DFT results

GGA-PBEsol run on tetragonal Ta5W4Mo (P4/mmm, no. 123) finished: D(E) averaged from about 0.2 eV below to about 0.2 eV above E_F = 0.680 states/eV per atom, arithmetic mean of the Voigt and Reuss shear moduli = 81.75 GPa, modulus of elasticity (Hill average) = 222.0 GPa, second-order elastic constant C11 = 385.9 GPa, second-order elastic constant C12 = 194.2 GPa, second-order elastic constant C13 = 199.6 GPa
r²SCAN+SOC run on tetragonal Hf2TiGe2 (P4/mbm, no. 127), (101) surface plane, 9.8 Å thick layer finished: D(E) averaged from about 0.2 eV below to about 0.2 eV above E_F = 0.874 states/eV per atom
GGA-PBEsol run on cubic ZrZn6 (Fm-3m, no. 225) (remark: doubtful) finished: D(E) averaged from about 0.2 eV below to about 0.2 eV above E_F = 0.917 states/eV per atom
GGA-PBEsol run on tetragonal Ru2NiGeSi2 (P4/mmm, no. 123) finished: D(E) averaged from about 0.2 eV below to about 0.2 eV above E_F = 0.353 states/eV per atom, arithmetic mean of the Voigt and Reuss shear moduli = 84.54 GPa, modulus of elasticity (Hill average) = 226.5 GPa, second-order elastic constant C11 = 373.8 GPa, second-order elastic constant C12 = 153.4 GPa, second-order elastic constant C13 = 166.8 GPa
GGA-PBEsol run on cubic MgAu2Ga (Fm-3m, no. 225), same cell size and shape as MgAu2Al finished: D(E) averaged from about 0.2 eV below to about 0.2 eV above E_F = 0.276 states/eV per atom
PBEsol+SOC run on tetragonal FePt6Ni (P4/mmm, no. 123) finished: D(E) averaged from about 0.2 eV below to about 0.2 eV above E_F = 1.165 states/eV per atom, largest on-site spin moment = 3.100 μ_B, maximum absolute m_orb over all atomic sites = 0.092 μ_B
GGA-PBEsol run on Mg4PdZn2, slab model of the (0001) surface, thickness ≈ 7 Å, indices referred to the ordered cell, Li substituted for the outermost Mg finished: D(E) averaged from about 0.2 eV below to about 0.2 eV above E_F = 0.492 states/eV per atom
GGA-PBEsol run on trigonal SbB3P2As2 (P3m1, no. 156) finished: D(E) averaged from about 0.2 eV below to about 0.2 eV above E_F = 0.127 states/eV per atom, arithmetic mean of the Voigt and Reuss shear moduli = 45.49 GPa, modulus of elasticity (Hill average) = 117.5 GPa, second-order elastic constant C11 = 269.7 GPa, second-order elastic constant C12 = 63.36 GPa, second-order elastic constant C13 = 9.25 GPa
r²SCAN+SOC run on Pt3Au2Cu (P-3m1), -1.5% uniaxial strain along [1-100], other dimensions held finished: D(E) averaged from about 0.2 eV below to about 0.2 eV above E_F = 0.479 states/eV per atom
v2-sregTM run on tetragonal Ti2W (I4/mmm, no. 139), (110) surface plane, 13.5 Å thick layer finished: D(E) averaged from about 0.2 eV below to about 0.2 eV above E_F = 1.546 states/eV per atom
HSE run on tetragonal Ti2Fe2RhPdAl2 (P-4m2, no. 115) (remark: doubtful) finished: D(E) averaged from about 0.2 eV below to about 0.2 eV above E_F = 0.160 states/eV per atom, spin polarization near the Fermi level = 98.76 %
r²SCAN run on trigonal Y2Cu6Al (P-3m1, no. 164), (11-20) surface plane, 10.7 Å thick layer finished: D(E) averaged from about 0.2 eV below to about 0.2 eV above E_F = 0.554 states/eV per atom
r²SCAN run on hexagonal BaAlSn (P-6m2, no. 187) finished: D(E) averaged from about 0.2 eV below to about 0.2 eV above E_F = 0.460 states/eV per atom, average Fermi velocity = 5.249 10⁵ m/s
r²SCAN-L run on monoclinic In3Se4 (C2/m, no. 12), (110) surface plane, 11.4 Å thick layer finished: D(E) averaged from about 0.2 eV below to about 0.2 eV above E_F = 0.248 states/eV per atom
r²SCAN run on YSc2Pd3 (P4/mmm), +0.8% biaxial strain in the (001) plane finished: D(E) averaged from about 0.2 eV below to about 0.2 eV above E_F = 0.606 states/eV per atom, mean biaxial stress (tension positive) = 1.518 GPa
DFT-LDA run on orthorhombic SnIn2GeP4 (Fmm2, no. 42), biaxially strained by +3% in the (001) plane finished: D(E) averaged from about 0.2 eV below to about 0.2 eV above E_F = 0.124 states/eV per atom
SOGGA run on Pt2In3 (P-3m1), -2% uniaxial strain along [11-20] finished: D(E) averaged from about 0.2 eV below to about 0.2 eV above E_F = 0.248 states/eV per atom
rVV10 run on monoclinic HfTiSe4 (P2/m, no. 10), biaxially strained by -1% in the (100) plane finished: D(E) averaged from about 0.2 eV below to about 0.2 eV above E_F = 0.223 states/eV per atom, strain energy = 1.835 meV/atom, mean biaxial stress (tension positive) = -1.231 GPa
r²SCAN run on hexagonal BaAuSn (P63/mmc, no. 194), +1.5% equibiaxial strain in (11-20), other strain components zero finished: D(E) averaged from about 0.2 eV below to about 0.2 eV above E_F = 0.982 states/eV per atom, strain energy = 4.127 meV/atom, mean biaxial stress (tension positive) = 1.305 GPa
rVV10 run on monoclinic ScHf3Te8 (C2/m, no. 12), two-dimensional crystal, thickness of 2 layers finished: D(E) averaged from about 0.2 eV below to about 0.2 eV above E_F = 0.268 states/eV per atom
r²SCAN run on orthorhombic TaIr (Cmcm, no. 63) finished: D(E) averaged from about 0.2 eV below to about 0.2 eV above E_F = 0.535 states/eV per atom, average Fermi velocity = 4.067 10⁵ m/s, directionally averaged bare plasma frequency = 4.107 eV, direction-averaged ρλ = 14.20 10⁻¹⁶ Ω m²
r²SCAN run on tetragonal Ni3Ir4 (I4/mmm, no. 139) finished: D(E) averaged from about 0.2 eV below to about 0.2 eV above E_F = 1.180 states/eV per atom
LAK run on L12 CrPt3 (Pm-3m, no. 221), biaxially strained by -1.5% in the (001) plane finished: D(E) averaged from about 0.2 eV below to about 0.2 eV above E_F = 1.283 states/eV per atom, spin polarization near the Fermi level = 49.78 %, largest on-site spin moment = 3.242 μ_B, strain energy = 5.972 meV/atom, mean biaxial stress (tension positive) = -4.397 GPa [measured: unstrained CrPt3 (Pm-3m): ordered moment = 2.22 μB (for Cr, 300 K, ordered alloy)]
SCAN run on Co2Si2Ge (P-3m1), on the lattice of Co2Ga2Ge finished: D(E) averaged from about 0.2 eV below to about 0.2 eV above E_F = 0.357 states/eV per atom
HSE run on tetragonal TaMo2B2 (P4/mbm, no. 127), +2.4% equibiaxial strain in (001), other strain components zero finished: D(E) averaged from about 0.2 eV below to about 0.2 eV above E_F = 0.415 states/eV per atom, strain energy = 29.93 meV/atom, mean biaxial stress (tension positive) = 16.33 GPa
HSE run on tetragonal Pd5Ag4Zn (P4/mmm, no. 123), (110) surface plane, 6.0 Å thick layer finished: D(E) averaged from about 0.2 eV below to about 0.2 eV above E_F = 0.360 states/eV per atom
SOGGA run on TiIn, slab model of the (001) surface, approximately 10 Å in thickness, {10-10}-oriented in the parent hexagonal frame, gold in place of the outermost indium finished: D(E) averaged from about 0.2 eV below to about 0.2 eV above E_F = 1.133 states/eV per atom, spin polarization near the Fermi level = 15.25 %, largest on-site spin moment = 0.930 μ_B